At the a fit to the RPA's screening (on r²SCAN's bands) level, B1 Na1 O8 S2 (space group I-4, No. 82) shows a range-separation parameter of 1.46 Å⁻¹. According to a fit to the RPA's screening (on r²SCAN's bands), Li2MgH4 (lithium magnesium hydride) (space group Pbam, No. 55) has a range-separation parameter of 1.16 Å⁻¹.